Calculated properties

- MgPH2Br (#25): r2SCAN net magnetization 0.00 μ_B/atom
- Pt2O3F2 (#15): r2SCAN net magnetization 0.00 μ_B/atom
- cesium barium iodide (CsBa2I5) (#63): PBE net magnetization 0.00 μ_B/atom
- sodium calcium zinc arsenide (Na2CaZn3As4) (#11): r²SCAN+rVV10 net magnetization 0.00 μ_B/atom
- La3SbO6 (#36): HSE06 net magnetization 0.00 μ_B/atom
- gadolinium nickel silicide (GdNiSi) (#62): PBE net magnetization 0.00 μ_B/atom
- zirconium titanium nitride (ZrTi2N) (#74): r2SCAN net magnetization 0.00 μ_B/atom
- intermetallic Sm4Bi3 (#220): r2SCAN (remark: 4f moments left out) net magnetization 0.38 μ_B/atom
- calcium manganese cadmium phosphide (CaMnCdP2) (#156): r2SCAN net magnetization 0.00 μ_B/atom
- monoclinic SiAs (C2/m): r²SCAN+rVV10 net magnetization 0.00 μ_B/atom
- LiCuFe2S4 (Pmn21): r2SCAN net magnetization 0.00 μ_B/atom
- PtOF2 (#36): r²SCAN+D4 net magnetization 0.00 μ_B/atom
- BaSiAs2 (#122): r²SCAN+rVV10 net magnetization 0.00 μ_B/atom
- CdAl2S4 (cadmium aluminum sulfide) (#160): PBE net magnetization 0.00 μ_B/atom
- Cs2LiFe(CN)6 (Fm-3m): r2SCAN net magnetization 0.06 μ_B/atom
- GeMo2Te5 (P3m1): rev-vdW-DF2 net magnetization 0.00 μ_B/atom
- sodium uranium titanium oxide (Na2UTiO6) (#14): r2SCAN net magnetization 0.00 μ_B/atom
- NdPt (Cmcm): PBE (remark: 4f moments left out) net magnetization 0.00 μ_B/atom
- beta-lithium metagallate: PBE net magnetization 0.00 μ_B/atom
- intermetallic Pd2HgIn (#225): r2SCAN net magnetization 0.00 μ_B/atom
- LiBaAgSe2 (P3m1): r²SCAN+rVV10 net magnetization 0.00 μ_B/atom
- Ag5AsS4Cl2 (#38): r²SCAN+rVV10 net magnetization 0.00 μ_B/atom
- V2CAs MAX phase: r2SCAN net magnetization 0.00 μ_B/atom
- barium silver phosphide (Ba2AgP) (#225): HSEsol net magnetization 0.00 μ_B/atom